Calculated properties

| formula | space group | method | remark | calculated absorption onset relative to the band gap [eV] | photon energy at which the direct absorption coefficient reaches 10 μm⁻¹ [eV] | absorption coefficient at 589 nm from direct transitions [per μm] | limiting efficiency of a 0.5-micrometre-thick solar cell based on the direct absorption spectrum [%] |
|---|---|---|---|---|---|---|---|
| potassium aluminum phosphide K3AlP2 | P-1 | r²SCAN+rVV10 shifted to the HSE06 gap | - | 0.41 | 2.85 | 2.6 | 20.4 |
| cadmium manganese selenide Cd2MnSe3 | Cc | r²SCAN+rVV10 shifted to the HSE06 gap | - | 0.05 | 3.35 | 1.3 | 20.3 |
| Ag6SbAsS6 | R3 | r²SCAN shifted to the HSE06 gap | - | 0.72 | 2.90 | 0.00 | 8.1 |
| sodium manganese sulfide Na2MnS3 | C2/m | r²SCAN shifted to the HSE06 gap | - | 0.30 | 1.78 | 46 | 23.3 |
| C12H12FNO3 | P-1 | r²SCAN+rVV10 shifted to the HSE06 gap | - | 0.00 | 3.25 | 0.00 | 2.8 |
| AuSe6Br2 | P-1 | r²SCAN+rVV10 shifted to the HSE06 gap | - | 0.17 | 1.04 | 13 | 20.5 |
| ordered Rb0.5K1.5AgBi | Pm | r²SCAN+rVV10 shifted to the HSE06 gap | - | 0.47 | 2.11 | 9.5 | 18.8 |
| rubidium cobalt titanium selenide RbCoTiSe3 | P21/m | r²SCAN shifted to the HSE06 gap | - | 0.10 | 1.25 | 28 | 26.0 |
| cesium lead tantalum chloride Cs2PbTa6Cl18 | R-3 | r²SCAN shifted to the HSE06 gap | - | 0.05 | 2.04 | 37 | 10.9 |
| cesium calcium magnesium antimonide Cs2CaMgSb2 | P-4m2 | r²SCAN+rVV10 shifted to the HSE06 gap | - | 0.27 | 2.66 | 1.0 | 19.0 |
| C30H26MnN4O4S2 | P-1 | r²SCAN+rVV10 shifted to the HSE06 gap | - | 0.85 | 3.40 | 0.00 | 2.9 |
| potassium gadolinium palladium oxide KGdPdO3 | C2/m | r²SCAN shifted to the HSE06 gap | - | 0.63 | 3.58 | 0.00 | 3.3 |
| sodium silver lead fluoride NaAgPbF6 | P42nm | r²SCAN shifted to the HSE06 gap | - | 0.26 | 2.77 | 0.00 | 14.7 |
| Na3Mn2PuO6 | C2/m | r²SCAN+U shifted to the HSE06 gap | - | 0.02 | 1.98 | 11 | 19.7 |
| potassium silver gold oxide K2AgAuO4 | Amm2 | r²SCAN shifted to the HSE06 gap | - | 0.72 | 3.32 | 0.00 | 3.7 |
| Tm6PuO12 | R-3 | r²SCAN shifted to the HSE06 gap | 4f levels left out | 0.76 | 4.20 | 0.00 | 2.2 |
| ordered BiOI0.75Cl0.25 | Amm2 | r²SCAN+rVV10 shifted to the HSE06 gap | - | 0.57 | 3.72 | 0.00 | 6.0 |
| Na2LiPSe4 | I-4 | r²SCAN+rVV10 shifted to the HSE06 gap | - | 0.57 | 4.01 | 0.00 | 6.7 |
| thallium promethium bismuth sulfide Tl4Pm3BiS8 | R-3m | r²SCAN+rVV10 shifted to the HSE06 gap | 4f levels left out | 0.86 | 2.97 | 0.00 | 7.6 |
| Au3NbTe2Se2 | Cmm2 | r²SCAN+rVV10 shifted to the HSE06 gap | - | 0.38 | 2.12 | 9.3 | 19.0 |
| silver ruthenium chloride Ag2RuCl6 | P-1 | r²SCAN+rVV10 shifted to the HSE06 gap | - | 0.00 | 1.39 | 26 | 33.6 |
| potassium uranium neptunium sulfide K2UNp2S6 | C2/m | r²SCAN+rVV10 shifted to the HSE06 gap | - | 0.11 | 2.22 | 0.00 | 17.9 |
| rubidium silver aluminum hydride Rb2AgAlH6 | I4/mmm | r²SCAN shifted to the HSE06 gap | - | 1.01 | 3.29 | 0.00 | 2.1 |
| calcium copper iridium oxide Ca5Cu2Ir2O12 | P1 | r²SCAN shifted to the HSE06 gap | - | 0.11 | 2.14 | 7.6 | 26.1 |
| potassium palladium selenide K2Pd3Se4 | Fddd | r²SCAN+rVV10 shifted to the HSE06 gap | - | 0.22 | 1.96 | 13 | 25.0 |
| C14H20N6NiS4 | P-1 | r²SCAN+rVV10 shifted to the HSE06 gap | - | 0.29 | 2.52 | 0.00 | 10.7 |
| sodium cobalt palladium oxide Na2CoPd2O6 | C2/m | r²SCAN+U shifted to the HSE06 gap | - | 0.08 | 2.74 | 0.00 | 17.0 |
| Rb2SiTe2Se | C2/m | r²SCAN+rVV10 shifted to the HSE06 gap | - | 0.53 | 3.41 | 0.00 | 6.0 |
| indium gallium arsenide In2GaAs3 | I-4m2 | r²SCAN+rVV10 shifted to the HSE06 gap | - | 0.11 | 2.16 | 9.1 | 17.0 |
| strontium copper cadmium phosphide Sr3Cu2Cd2P4 | P-3m1 | r²SCAN shifted to the HSE06 gap | - | 0.85 | 2.39 | 3.6 | 17.2 |
| rubidium titanium chloride RbTi2Cl6 | C2/m | r²SCAN+U+rVV10 shifted to the HSE06 gap | - | 0.00 | 1.04 | 0.027 | 18.2 |
| KAgPu2S4 | Cmcm | r²SCAN shifted to the HSE06 gap | - | 0.02 | 1.93 | 7.8 | 27.1 |